Simulation summary

crystal; symmetry; system; theory; longest distance from Sr to its first shell of neighbours [Å]; strain normal to the (100) plane [%]
Mo2Sr2CP2; C2/m, monoclinic; biaxial ε_∥ = +1%, (100) plane; r²SCAN; 2.852; -0.834